Within PET-OMAD-S (machine-learned potential), ordered HgSn₀.₅Si₀.₅As₂ (Fmm2) is found to have a ΔE vs. I-4 order of 29.27 meV/atom.